DFT (r2SCAN) predicts that Cu₂CeLa₃O₈ in Amm2, #38 (remark: doubtful: it includes the strain energy of another functional's geometry) has a La$_2$CuO$_4$–Ce$_2$CuO$_4$ mixing energy (I4/mmm endmembers as reference) of -47.25 meV per atom.